Formula  Space group  Method  Result
tetragonal ZrHf₂N₄  I4̄2d  HSE06  computed min. direct gap 1.77 eV
orthorhombic TiMg₂O₄  Cmmm  r²SCAN+U  computed min. direct gap 3.74 eV
tetragonal Ga₄InCuSe₈  P4̄2m  HSE06  computed min. direct gap 1.46 eV; computed band gap with SOC 1.39 eV
Ba4CdRu3O12  C2/m  HSE06  computed min. direct gap 1.78 eV